With DFT (r2SCAN), we obtain for LiWO2(AsO4) (Pna21) a depth of the self-trapped hole's level of 2.12 eV and a hole self-trapping energy of 0.819 eV.